Simulation summary

Calculations on Ca2PtAuP2 (Amm2) with r2SCAN yield a unit-cell volume of 244.9 Å³ and a number of atoms in the cell of 12.

Calculations on ZrSiC2 (P6_3mc) with rev-vdW-DF2 yield a unit-cell volume (8 atoms) of 106.6 Å³ and a volume per atom of 13.32 Å³.